Simulation summary

DD-r²SCANH gives CH4N2Se (P-421m) (+3% biaxial strain in the (001) plane) a calculated band gap of 6.50 eV.